DFT results

Compound & Symmetry & System & Method & Result \\
\hline
Mn-Fe compound MnFe2 & Cmcm, no. 63 & - & DFT (r2SCAN) & E_hull 161 meV per atom; E_coh 4.03 eV atom⁻¹; N(EF) 0.61 per eV per atom; bare electronic specific heat coefficient γ 4.29 mJ/(mol K²); volumetric mass density 7.05 g/cm3 \\
Ge2HfSb2Zr & P4mm, no. 99 & - & DFT (r2SCAN) & E_hull 1 meV per atom; E_coh 4.74 eV atom⁻¹; N(EF) 0.32 per eV per atom; bare electronic specific heat coefficient γ 4.44 mJ/(mol K²); volumetric mass density 8.70 g/cm3; formation energy per atom including spin-orbit coupling -0.585 eV atom⁻¹ \\
MnNi3S4 & P-43m & - & PBEsol+DMFT & electronic specific heat coefficient 9.520 mJ/(mol K²) \\
Ni4BiSb12 & Im-3 & - & DFT (r2SCAN) & E_hull 81 meV per atom; E_coh 3.08 eV atom⁻¹; N(EF) 0.58 per eV per atom; bare electronic specific heat coefficient γ 23.5 mJ/(mol K²); volumetric mass density 7.97 g/cm3; formation energy per atom including spin-orbit coupling -0.062 eV atom⁻¹ \\
chalcopyrite zinc silicon phosphide (ZnSiP2) & I-42d, no. 122 & - & a learned potential, quasi-harmonic to first order, at constant pressure, without any electrons' part, on a structure that the potential relaxed and DFT didn't & Cp at 300 K (MLIP) 83.2 J/(mol K) \\
HfMoS3Te & P3m1, no. 156 & - & PBEsol+DMFT & electronic specific heat coefficient 7.014 mJ/(mol K²) \\
Co-Ir-Pt compound CoIrPt & I4mm, no. 107 & - & DFT (r2SCAN) & E_hull 103 meV per atom; E_coh 5.83 eV atom⁻¹; N(EF) 1.10 per eV per atom; bare electronic specific heat coefficient γ 7.74 mJ/(mol K²); volumetric mass density 18.2 g/cm3; formation energy per atom including spin-orbit coupling 0.006 eV atom⁻¹ \\
Ta-W compound TaW3 & Immm, no. 71 & - & DFT (r2SCAN) & Cv(50 K) 23.6 J/(mol K); Cv(100 K) 64.4 J/(mol K); Cv(200 K) 88.8 J/(mol K); Cv(298 K) 94.4 J/(mol K); Cv(600 K) 98.4 J/(mol K); Cv(1000 K) 99.2 J/(mol K) \\
Ni3B2 (nickel boride) & P4/mbm, no. 127 & P = 6 GPa & PBEsol+DMFT & electronic specific heat coefficient 8.140 mJ/(mol K²) \\
ErRu2P2 (erbium ruthenium phosphide) & I4/mmm, no. 139 & - & DFT (r2SCAN) & E_hull 0.0 meV per atom; N(EF) 0.36 per eV per atom; bare electronic specific heat coefficient γ 4.20 mJ/(mol K²); volumetric mass density 9.37 g/cm3 \\
UCr5P3 (uranium chromium phosphide) & P2_1/m, no. 11 & - & DFT (r2SCAN) & E_hull 1 meV per atom; E_coh 4.24 eV atom⁻¹; N(EF) 0.46 per eV per atom; bare electronic specific heat coefficient γ 9.81 mJ/(mol K²); volumetric mass density 7.62 g/cm3; formation energy per atom including spin-orbit coupling -0.573 eV atom⁻¹ \\
Ti-Pd-Sn compound Ti5Pd6Sn & Immm, no. 71 & - & DFT (r2SCAN) & E_hull 45 meV per atom; E_coh 4.83 eV atom⁻¹; N(EF) 0.72 per eV per atom; bare electronic specific heat coefficient γ 20.4 mJ/(mol K²); volumetric mass density 8.70 g/cm3; formation energy per atom including spin-orbit coupling -0.553 eV atom⁻¹ \\